Computed values

Q: What does r2SCAN give for CaInF3 (space group R3m) (at 300 K)?
A: The phonon frequency below which 50% of the heat is carried is 38 1/cm and the phonon frequency below which 90% of the heat is carried is 211 1/cm.

Q: What does r2SCAN give for Hf2Zr8Ti (space group C2/m)?
A: The N(E_F) is 1.04 per eV per atom.

Task: estimate the r2SCAN result for the (100) surface plane of MnSn2 (space group I4/mcm) (outermost layer Sn, subsurface Sn).
Answer: work function φ 4.2 eV

Q: What does r2SCAN+U give for Ca2NiPtO6 (space group P2_1/c) (at 300 K)?
A: The cutoff frequency for 50% of the phonon heat transport in 100 nm grains is 75 1/cm and the cutoff frequency for 90% of the phonon heat transport in 100 nm grains is 209 1/cm.

Task: estimate the r2SCAN+rVV10 result for KNpS3 (space group Pm-3m).
Answer: N(E_F) with SOC 0.35 per eV per atom

Task: estimate the r2SCAN result for YCu2Al (space group R-3m).
Answer: theoretical E_g 0.0 eV

Q: What does r2SCAN give for LaPdPt2 (space group P4/mmm)?
A: The plasma energy ħω_p is 4.98 eV, the r.m.s. Fermi speed is 7.65 ×10⁵ m/s, the ρ_0λ product is 15.7 ×10⁻¹⁶ Ω m², the smallest principal plasma frequency is 4.32 eV, the plasma frequency along the direction where it is highest is 5.28 eV and the product of bulk resistivity and mean free path (ρ_0λ) along the optimal axis is 14.0 ×10⁻¹⁶ Ω m².

Q: What does r2SCAN give for BaLaZn4 (space group Imm2)?
A: The ε_2^inter(0.5 eV) is 103, the ε_2^inter(0.75 eV) is 61, the ε_2^inter(1 eV) is 37, the ε_2^inter(1.25 eV) is 29, the ε_2^inter(1.5 eV) is 24 and the ε_2^inter(2 eV) is 19.

Task: estimate the r2SCAN shifted to the HSE06 gap result for Y2CuS4 (space group P21/c).
Answer: E_onset (direct absorption, α = 1/μm) 2.76 eV, theoretical absorption edge offset above E_g 0.07 eV, E_onset (direct absorption, α = 10/μm) 3.04 eV, 589 nm absorption coefficient due to k-conserving transitions 0.00 per μm and ideal PCE at 0.5 μm absorber thickness (direct transitions only) 7.4 %

Q: What does r2SCAN give for Nb4Ge2CN (space group P-3m1)?
A: The L* is 79, the a* is 4, the b* is 1 and the CIELAB chroma C* is 4.

Q: What does r2SCAN+U give for Na2TiO2F (space group C2/m)?
A: The theoretical direct gap E_g^dir is 1.68 eV.

Task: estimate the r2SCAN+rVV10 and r2SCAN result for MgHgSe2 (space group Pmn2_1).
Answer: position of the strongest infrared absorption band 277 1/cm, band strength A of the most intense IR absorption 234 km/mol, total integrated IR intensity 981 km/mol and highest infrared-active longitudinal optical mode frequency 315 1/cm

Task: estimate the r2SCAN shifted to the HSE06 gap result for CsNaTiO3 (space group Cmcm).
Answer: refractive index at 589 nm for light polarized along a 1.83, real part of the refractive index for E ∥ b at 589 nm 1.93 and n_c(589 nm) 1.92

Q: What does r2SCAN give for Sr2Pt3AgAs4 (space group P-4m2)?
A: The ε_2^inter(3 eV) is 7.5 and the ε_2^inter(5 eV) is 7.3.

Task: estimate the r2SCAN result for Sr4Sn5Si2 (space group P2/m).
Answer: Sr 4d partial density of states at the Fermi level per eV per Sr atom 0.42, Sn 5s partial density of states at the Fermi level per eV per Sn atom 0.060, Sn 5p partial density of states at the Fermi level per eV per Sn atom 0.37 and Si 3p partial density of states at the Fermi level per eV per Si atom 0.30

Q: What does r2SCAN+rVV10 give for C5H6OS2 (space group Pna2_1)?
A: The E_form is -0.1 eV/atom.